First-principles data

r²SCAN predicts that PbCd3Se2TeS [Fmm2] has a unit-cell volume (Z = 8) of 2038 Å³ and a volume per atom of 31.85 Å³. PET-MAD-S 1.6 (machine-learned potential) gives Ba2ZrTiO6 [P4/mmm] a unit-cell volume of 137.7 Å³ and a number of formula units Z of 1.